First-principles data

HSE06 run on HfSiO4 (I41/amd), Al on Si's site next to Y on Hf's site finished: transition level above valence band (-1/-2) = 1.22 eV, transition level below conduction band (-1/-2) = 6.02 eV
r2SCAN run on Sr3Cu4Al4 (I-43m) finished: states at the Fermi level per eV per atom of its element (Sr 4d) = 1.57, states at the Fermi level per eV per atom of its element (Cu 3d) = 0.14, states at the Fermi level per eV per atom of its element (Al 3p) = 0.93
r2SCAN run on Fe3VTi4 (P4/mmm, no. 123) finished: states at the Fermi level per eV per atom of its element (Ti 3d) = 0.54, states at the Fermi level per eV per atom of its element (V 3d) = 0.82, states at the Fermi level per eV per atom of its element (Fe 3d) = 0.21
HSE06 run on Ta2O5 (Cm), Sm on Ta's site, site 2a at 0.48 0 0.45 (remark: further charges may be stable; 4f levels left out) finished: transition level above valence band (+2/-2) = 0.97 eV, transition level below conduction band (+2/-2) = 3.66 eV
r2SCAN run on MgSi0.75Ge0.25As2 (I-42d, no. 122), random substitutional alloy finished: energy of formation = -0.41 eV/atom
HSE06 run on ReBaN3 (C2/c, no. 15) finished: computed band gap = 2.79 eV
r²SCAN with HSE06 band edges run on Sr2CuO2Br (R-3m), Sr vacancy, in the growth that favours it most finished: formation energy with Fermi level in mid gap = 2.17 eV
r²SCAN+rVV10 run on Ce2Rb2Se5 (Cmce, no. 64) finished: energy of formation = -1.76 eV/atom